Calculated properties

In4Au2Eu5 (Pbam) | PBE+U | unit-cell volume: 660.7 Å³ | number of formula units Z: 2 | volume per atom: 30.03 Å³
alpha-silver antimony sulfide (C2/c) | PET-OMat-S (machine-learned potential) | unit-cell volume (Z = 8): 785.5 Å³ | volume per atom: 24.55 Å³
simple cubic Ge (Pm-3m) | revPBE | unit-cell volume: 20.23 Å³ | number of atoms in the cell: 1
SrNaP (P4/nmm) | DFT (r2SCAN) | unit-cell volume: 196.8 Å³ | number of formula units Z: 2 | volume per atom: 32.80 Å³
ZnHg2Te2Cl2 (I212121) | DFT (PBE) | unit-cell volume: 919.0 Å³ | number of atoms in the cell: 28
Ba2SbTaO6 (P4/mmm) | MACE-MPA-0 (machine-learned potential) | unit-cell volume (Z = 1): 156.3 Å³
barium metaniobate (C2/m) | DFT (r2SCAN) | unit-cell volume (18 atoms): 282.2 Å³
Sc3PrB4O12 (R32) | DFT (PBEsol) | unit-cell volume (hexagonal axes, 60 atoms): 657.6 Å³
Hg3Be4S3Te4 (R3m) | DFT (PBEsol) | unit-cell volume (hexagonal axes, 42 atoms): 979.6 Å³ | volume per atom: 23.32 Å³
Lu2Ca2LiNaSi2O8F4 (I41/acd) | PBE0 | unit-cell volume: 2000 Å³ | number of atoms in the cell: 160
B2PN (P-4m2) | DFT (r2SCAN) | unit-cell volume (Z = 1): 34.83 Å³
calcium indate (Fd-3m) | SevenNet-0 (machine-learned potential) | unit-cell volume: 828.1 Å³ | number of formula units Z: 8
NiPtSi (Amm2) | RPBE | unit-cell volume (Z = 6): 244.5 Å³
HfBa2Se4 (I4/mmm) | r2SCAN+rVV10 | unit-cell volume: 430.9 Å³ | number of formula units Z: 2
Al3Ga2InN6 (P3m1) | PET-OMAD-S (machine-learned potential) | unit-cell volume (12 atoms): 138.8 Å³
PbSnBaO3 (Cc) | DFT (PBEsol) | unit-cell volume: 500.6 Å³ | number of formula units Z: 4
PtTe5 (P2/m) | r2SCAN+D4 | unit-cell volume (6 atoms): 176.2 Å³ | volume per atom: 29.37 Å³
FeCoB2 (Pmc21) | DFT (PBEsol) | unit-cell volume: 60.88 Å³ | number of atoms in the cell: 8
Pt3Pd5V4 (C2) | PET-OMat-S (machine-learned potential) | unit-cell volume: 349.1 Å³ | number of formula units Z: 2
B1 barium oxide | PET-OMAD-S (machine-learned potential) | unit-cell volume: 167.3 Å³ | number of formula units Z: 4
PuK2Cl6 (C2/m) | MACE-MPA-0 (machine-learned potential) | unit-cell volume: 611.9 Å³ | number of formula units Z: 2 | volume per atom: 33.99 Å³
ZnCuS2 (I-42d) | DFT (r2SCAN) | unit-cell volume (Z = 4): 294.2 Å³
CdNi2AgSc4 (R-3m) | r2SCAN+rVV10 | unit-cell volume (hexagonal axes, 24 atoms): 432.5 Å³ | volume per atom: 18.02 Å³
Sr2TiSnO6 (I4/m) | DFT (PBEsol) | unit-cell volume: 250.5 Å³ | number of formula units Z: 2 | volume per atom: 12.52 Å³
CuNi3 (R-3m) | DFT (r2SCAN) | unit-cell volume (hexagonal axes, 12 atoms): 129.0 Å³
ZrScN2 (Cmmm) | DFT (PBEsol) | unit-cell volume (40 atoms): 458.0 Å³
BeCd2MgSSe3 (Pm) | B3PW91 | unit-cell volume (Z = 1): 194.9 Å³
NbSn2TiTe8 (P3m1) | DFT (LDA) | unit-cell volume: 325.8 Å³ | number of atoms in the cell: 12
Nb4C3 (R3m) | DFT (PBEsol) | unit-cell volume (hexagonal axes, 21 atoms): 256.4 Å³ | volume per atom: 12.21 Å³
Na3Mn6O13 (C2/m) | PBE+U | unit-cell volume (44 atoms): 500.7 Å³
wurtzite aluminum phosphide (P63mc) | vdW-DF-C09 | unit-cell volume: 83.71 Å³ | number of atoms in the cell: 4
cesium hexabromoselenate (Fm-3m) | PET-MAD-S 1.6 (machine-learned potential) | unit-cell volume: 1289 Å³ | number of atoms in the cell: 36 | volume per atom: 35.80 Å³